Simulation summary

| crystal | theory | remark | result |
|---|---|---|---|
| In₀.₉₃₇₅Ga₀.₀₆₂₅As₀.₂₅P₀.₇₅–InₓAl₁₋ₓAs (x = 0.625) heterointerface on InP(001) | HSE06 + spin-orbit coupling | - | ΔEc (In₀.₆₂₅Al₀.₃₇₅As relative to In₀.₉₃₇₅Ga₀.₀₆₂₅As₀.₂₅P₀.₇₅) 0.165 eV; ΔEv (In₀.₉₃₇₅Ga₀.₀₆₂₅As₀.₂₅P₀.₇₅ relative to In₀.₆₂₅Al₀.₃₇₅As) -0.130 eV; calculated band gap of In₀.₉₃₇₅Ga₀.₀₆₂₅As₀.₂₅P₀.₇₅ 1.113 eV; calculated band gap of In₀.₆₂₅Al₀.₃₇₅As 1.149 eV |
| InP–In₀.₁₈₇₅Al₀.₇₅Ga₀.₀₆₂₅As heterointerface on InP(001) | HSE06 + spin-orbit coupling | - | ΔEc (In₀.₁₈₇₅Al₀.₇₅Ga₀.₀₆₂₅As relative to InP) 0.482 eV; ΔEv (InP relative to In₀.₁₈₇₅Al₀.₇₅Ga₀.₀₆₂₅As) -0.151 eV; calculated band gap of InP 1.384 eV; calculated band gap of In₀.₁₈₇₅Al₀.₇₅Ga₀.₀₆₂₅As 1.716 eV |
| InₓAl₁₋ₓAs (x = 0.9375)–AlAs₁₋ₓSbₓ (x = 0.3125) heterointerface on InP(001) | HSE06 + spin-orbit coupling | - | ΔEc (AlAs₀.₆₈₇₅Sb₀.₃₁₂₅ relative to In₀.₉₃₇₅Al₀.₀₆₂₅As) 0.873 eV; ΔEv (In₀.₉₃₇₅Al₀.₀₆₂₅As relative to AlAs₀.₆₈₇₅Sb₀.₃₁₂₅) 0.185 eV; calculated band gap of In₀.₉₃₇₅Al₀.₀₆₂₅As 0.465 eV; calculated band gap of AlAs₀.₆₈₇₅Sb₀.₃₁₂₅ 1.523 eV |
| InₓAl₁₋ₓAs (x = 0.8125)–In₀.₂₅Al₀.₇₅As₀.₂₅Sb₀.₇₅ heterointerface on In₀.₈₇₅Al₀.₁₂₅As(001) | HSE06 + spin-orbit coupling | - | ΔEc (In₀.₂₅Al₀.₇₅As₀.₂₅Sb₀.₇₅ relative to In₀.₈₁₂₅Al₀.₁₈₇₅As) 1.10 eV; ΔEv (In₀.₈₁₂₅Al₀.₁₈₇₅As relative to In₀.₂₅Al₀.₇₅As₀.₂₅Sb₀.₇₅) -0.375 eV; calculated band gap of In₀.₈₁₂₅Al₀.₁₈₇₅As 0.676 eV; calculated band gap of In₀.₂₅Al₀.₇₅As₀.₂₅Sb₀.₇₅ 1.40 eV |
| CdₓZn₁₋ₓO (x = 0.25)–ZnO heterointerface on Cd₀.₁₈₇₅Zn₀.₈₁₂₅O(0001) | HSE06 + spin-orbit coupling | - | ΔEc (ZnO relative to Cd₀.₂₅Zn₀.₇₅O) 0.473 eV; calculated band gap of Cd₀.₂₅Zn₀.₇₅O 1.90 eV; calculated band gap of ZnO 2.47 eV |
| Al0.625Ga0.375As0.8125P0.1875/Al0.0625Ga0.9375As on GaAs(110) | HSE06 + spin-orbit coupling | - | ΔEc (Al₀.₀₆₂₅Ga₀.₉₃₇₅As relative to Al₀.₆₂₅Ga₀.₃₇₅As₀.₈₁₂₅P₀.₁₈₇₅) -0.189 eV; ΔEv (Al₀.₆₂₅Ga₀.₃₇₅As₀.₈₁₂₅P₀.₁₈₇₅ relative to Al₀.₀₆₂₅Ga₀.₉₃₇₅As) -0.389 eV; calculated band gap of Al₀.₆₂₅Ga₀.₃₇₅As₀.₈₁₂₅P₀.₁₈₇₅ 1.955 eV; calculated band gap of Al₀.₀₆₂₅Ga₀.₉₃₇₅As 1.377 eV |
| Al0.0625Ga0.9375N/In0.375Al0.1875Ga0.4375N on Mg0.25Zn0.75O(0001) | HSE06 + spin-orbit coupling | - | ΔEc (In₀.₃₇₅Al₀.₁₈₇₅Ga₀.₄₃₇₅N relative to Al₀.₀₆₂₅Ga₀.₉₃₇₅N) -0.737 eV; calculated band gap of Al₀.₀₆₂₅Ga₀.₉₃₇₅N 3.131 eV; calculated band gap of In₀.₃₇₅Al₀.₁₈₇₅Ga₀.₄₃₇₅N 2.213 eV |
| NaTaₓNb₁₋ₓO₃ (x = 0.5)–KTaₓNb₁₋ₓO₃ (x = 0.5) heterointerface on SrTiO₃(001) | a dielectric-dependent hybrid + spin-orbit coupling | this method failed a lab check: barrier for electrons | ΔEc (KTa₀.₅Nb₀.₅O₃ relative to NaTa₀.₅Nb₀.₅O₃) -0.455 eV |
| AlₓGa₁₋ₓP (x = 0.8125)–GaP heterointerface on Al₀.₃₇₅Ga₀.₆₂₅P(001) | HSE06 + spin-orbit coupling | - | ΔEc (GaP relative to Al₀.₈₁₂₅Ga₀.₁₈₇₅P) 0.460 eV; ΔEv (Al₀.₈₁₂₅Ga₀.₁₈₇₅P relative to GaP) -0.497 eV; calculated band gap of Al₀.₈₁₂₅Ga₀.₁₈₇₅P 2.227 eV; calculated band gap of GaP 2.190 eV |
| Ge–Si₀.₃₁₂₅Ge₀.₅₆₂₅Sn₀.₁₂₅ heterointerface on Ge(001) | HSE06 + spin-orbit coupling | - | ΔEc (Si₀.₃₁₂₅Ge₀.₅₆₂₅Sn₀.₁₂₅ relative to Ge) 0.0149 eV; ΔEv (Ge relative to Si₀.₃₁₂₅Ge₀.₅₆₂₅Sn₀.₁₂₅) 0.0548 eV; calculated band gap of Ge 0.716 eV; calculated band gap of Si₀.₃₁₂₅Ge₀.₅₆₂₅Sn₀.₁₂₅ 0.785 eV |
| β-AlGaO3/β-Al1.25Ga0.75O3 on β-AlGaO3(010) | a dielectric-dependent hybrid + spin-orbit coupling | - | ΔEc (β-Al₁.₂₅Ga₀.₇₅O₃ relative to β-AlGaO₃) 0.203 eV; calculated band gap of β-AlGaO₃ 6.41 eV; calculated band gap of β-Al₁.₂₅Ga₀.₇₅O₃ 6.67 eV |
| GaAs₁₋ₓSbₓ (x = 0.8125)–InₓGa₁₋ₓAs (x = 0.75) heterointerface on InP(001) | HSE06 + spin-orbit coupling | - | ΔEc (In₀.₇₅Ga₀.₂₅As relative to GaAs₀.₁₈₇₅Sb₀.₈₁₂₅) -0.787 eV; ΔEv (GaAs₀.₁₈₇₅Sb₀.₈₁₂₅ relative to In₀.₇₅Ga₀.₂₅As) 0.605 eV; calculated band gap of GaAs₀.₁₈₇₅Sb₀.₈₁₂₅ 0.630 eV; calculated band gap of In₀.₇₅Ga₀.₂₅As 0.448 eV |